Simulation summary

ScBiTe3 (space group No. 160), atomically thin sheet, 1 layer thick by r2SCAN+D3(BJ) => cleavage energy 0.4 J/m2